PET-OMat-S (machine-learned potential) gives Ba2SnBi2 [No. 36] an enthalpy of formation of -0.67 eV/atom. r2SCAN meta-GGA gives HfFe4Zn [No. 216] an enthalpy of formation of -0.06 eV/atom. r2SCAN meta-GGA gives orthorhombic barium vanadium sulfide [No. 36] an enthalpy of formation of -1.66 eV/atom. DFT (PBEsol) predicts that Cs2CaZn2Te4 [No. 12] has an enthalpy of formation of -0.95 eV/atom. r2SCAN meta-GGA predicts that Ca2Ag5 [No. 72] has an enthalpy of formation of -0.21 eV/atom. r2SCAN meta-GGA gives FeNiPt [No. 9] an enthalpy of formation of -0.19 eV/atom. HSE06 hybrid DFT gives Nb5Pt [No. 12] an enthalpy of formation of -0.31 eV/atom. r²SCAN+rVV10 gives As4SeS2 [No. 166] an enthalpy of formation of -0.04 eV/atom.